First-principles data

Within HSE06, Pm incorporated on the Na sublattice in Na2BeSiO4 in P21/c, monoclinic (Wyckoff 4e, x = 0.0, y = 0.21, z = 0.11) (remark: further charges may be stable; 4f levels left out) is found to have a transition level above valence band (+2/+1) of 5.40 eV, a transition level below conduction band (+2/+1) of 1.13 eV, a transition level above valence band (+1/0) of 6.35 eV and a transition level below conduction band (+1/0) of 0.18 eV.
Within r2SCAN, Ca3Mg2In in P4/mmm, tetragonal is found to have a field gradient Vzz (Mg) of 0.29 ×10²¹ V/m², a field gradient's asymmetry (Mg) of 0.00, a quadrupole coupling size (Mg) of 1.38 MHz, a highest NQR line (Mg) of 0.413 MHz, a field gradient Vzz (In) of -5.45 ×10²¹ V/m² and a field gradient's asymmetry (In) of 0.00.
HfAuCoZn in F-43m, cubic was studied in PET-OMat-S (machine-learned potential) (remark: not the ground state), where its formation energy equals -0.28 eV/atom.
Within r2SCAN, LaRh3As in I4mm, tetragonal is found to have a quadrupole coupling size (As) of 65.0 MHz and a highest NQR line (As) of 32.5 MHz.
N vacancy in InGa7N8 in Cm (site 2a at 0.69 0 0.0) was studied in HSE06 (remark: further charges may be stable), where its transition level above valence band (+3/+1) equals 0.70 eV, its transition level below conduction band (+3/+1) equals 1.99 eV, its transition level above valence band (+1/0) equals 2.67 eV and its transition level below conduction band (+1/0) equals 0.02 eV.
Within HSE06, Tl2SrPuCl8 in P2/m, monoclinic is found to have a theoretical least direct gap of 1.00 eV.
Within r2SCAN, SrNi3In2 in P6/mmm is found to have a volume of 18.4 Å³/atom.
Within r2SCAN, RbAlF4 (rubidium tetrafluoroaluminate) in P4/mmm, tetragonal is found to have an electron mass (in the ab plane) of 0.52 m_e and an electron mass (along c) of 0.50 m_e.
Within r2SCAN, a (101)-oriented ErNiGa surface in Pnma, orthorhombic (terminated by Er over ErNi) is found to have a surface energy of 1.25 J/m2.
Ag incorporated on the Pt sublattice (10-fold site) in YScPt2 in P21/m, monoclinic (site fraction 1/16) was studied in r2SCAN, where its density of states within about 0.4 eV of the Fermi level equals 0.511 states/eV per atom.
Within r2SCAN, La2MgS4 in I-42d, tetragonal is found to have an electron mass (in the ab plane) of 1.1 m_e and an electron mass (along c) of 0.93 m_e.
Zr8Tc in R-3, rhombohedral (spin-orbit: if heavy) was studied in r²SCAN with the coupling to phonons, where its Sommerfeld coefficient γ in r2SCAN, with any correction for spin-orbit coupling equals 66.62 mJ/(mol K²).